Simulation summary

r²SCAN with HSE06's shift predicts that amorphous Sb39Ge9Se52 (remark: a learned potential made the glass) has a real part of the refractive index at 1550 nm of 3.584.
r²SCAN with HSE06's shift predicts that amorphous Ga23Ge10Se54S13 (remark: a learned potential made the glass) has a real part of the refractive index at 1550 nm of 2.487.
r²SCAN with HSE06's shift gives amorphous Te46Se40Ge14 (remark: a learned potential made the glass) a real part of the refractive index at 1550 nm of 3.884.